Formula	Space group	Functional	Result
Zr2NbCo2	Immm	PET-OMat-S (machine-learned potential)	unit cell volume 171.4 Å³; number of formula units Z 2; volume per atom 17.14 Å³
BaNiPb3	I4mm	r2SCAN+rVV10	unit cell volume (Z = 2) 275.8 Å³; volume per atom 27.58 Å³
orthorhombic KTaO3	Cmmm, orthorhombic	hybrid DFT (HSE06)	unit cell volume 267.9 Å³; number of formula units Z 4
monoclinic CaSbF5	C2/c, monoclinic	DFT (r2SCAN)	unit cell volume 502.6 Å³; number of atoms in the cell 28; volume per atom 17.95 Å³
Rb2HgSnTe4	I-42m	DFT (PBE)	unit cell volume 619.4 Å³; number of formula units Z 2
monoclinic HgZn7Te8O32	C2, monoclinic	r2SCANh	unit cell volume 1091 Å³; number of formula units Z 2
tetragonal SrTa2O6	P4/mmm, tetragonal	DFT (PBEsol)	unit cell volume (9 atoms) 123.2 Å³
wurtzite BP	P63mc	DFT (r2SCAN)	unit cell volume (4 atoms) 46.55 Å³; volume per atom 11.64 Å³
orthorhombic KMoO2F3	Imma, orthorhombic	DFT (r2SCAN)	unit cell volume 446.6 Å³; number of formula units Z 4; volume per atom 15.95 Å³
tetragonal Re8Ge	I4/mmm, tetragonal	SevenNet-0 (machine-learned potential)	unit cell volume (18 atoms) 269.5 Å³; volume per atom 14.97 Å³
triclinic C10H5Cl2NO2	P-1, triclinic	PET-OMat-S+D3(BJ) (machine-learned potential)	unit cell volume 449.5 Å³; number of atoms in the cell 40
tetragonal Hf2PbSiO8	I-4m2, tetragonal	MACE-MPA-0+D3(BJ) (machine-learned potential)	unit cell volume (Z = 2) 297.7 Å³
monoclinic TaIrO4	C2/m, monoclinic	DFT (r2SCAN)	unit cell volume 317.0 Å³; number of atoms in the cell 24
orthorhombic ordered Ta0.5Nb0.5N	Pmm2, orthorhombic	PBE+rVV10L	unit cell volume (4 atoms) 43.88 Å³
triclinic C7H6ClNO2	P-1, triclinic	HSE06+D3	unit cell volume (Z = 2) 360.7 Å³
triclinic Li7AlNb2O10	P-1, triclinic	PBE0	unit cell volume 176.8 Å³; number of atoms in the cell 20; volume per atom 8.840 Å³